According to r2SCAN meta-GGA, La7Ir2Te2 (Imm2, No. 44) has a magnetisation μ0M of 0.013 T and a degree of spin polarisation at the Fermi energy of 14 %.
According to r2SCAN meta-GGA, CoRh4Pt (P4/mmm, No. 123) has a magnetisation μ0M of 0.54 T and a degree of spin polarisation at the Fermi energy of 8 %.
According to r2SCAN meta-GGA, Ti4Ir2Pt3 (C2/m, No. 12) has a magnetisation μ0M of 0.12 T and a degree of spin polarisation at the Fermi energy of 27 %.
At the r2SCAN meta-GGA level, Sc6SiTe5 (C2/m, No. 12) shows a magnetisation μ0M of 0.038 T and a degree of spin polarisation at the Fermi energy of 2 %.
At the r2SCAN+U+rVV10 level, CsRb2CuCl5 (I422, No. 97) shows a magnetisation μ0M of 0.042 T.
According to r2SCAN+U, CsTl2UCl6 (R3, No. 146) has a magnetisation μ0M of 0.092 T.
According to r2SCAN meta-GGA, Ni4Pt4Cu (I4/mmm) has a magnetisation μ0M of 0.49 T and a degree of spin polarisation at the Fermi energy of -66 %.
According to r2SCAN+rVV10, TlInPaBr6 (P-31c) has a magnetisation μ0M of 0.034 T.